Calculated properties

KBr (100) [Fm-3m] on a KO (010) [Cmce] substrate
functional: r2SCAN+rVV10
interfacial work of separation: 0.533 J m-2
shortest distance across the interface: 2.59 angstrom
interface dipole: 0.870 eV